compound; space group; theory; result
Ca₂Pt₂Ge; No. 15; r2SCAN; "unit-cell volume (20 atoms) 420.6 Å³; volume per atom 21.03 Å³"
Au₃In₂; No. 166; PBEsol; "volume of the conventional unit cell (hexagonal axes) 322.3 Å³; number of formula units Z 3"
BaSr₄Fe₅O₁₅; No. 65; r2SCAN+U; "conventional cell volume 581.0 Å³; number of formula units Z 2; volume per atom 11.62 Å³"
Nb₄B₂SnS; No. 38; SevenNet-l3i5 (machine-learned potential); conventional cell volume (16 atoms) 244.6 Å³
Sr₄PdIn₃; No. 25; r2SCAN; "unit-cell volume 272.4 Å³; number of formula units Z 1"
Nb2VRu6Zn3; Immm; HSE06; "cell volume V 335.3 Å³; number of formula units Z 2"
Sn3Si3N8; P-6; r2SCAN; unit cell volume (14 atoms) 183.9 Å³
Ga₂Al₂N₃Sb; No. 5; r2SCAN; unit cell volume (16 atoms) 228.5 Å³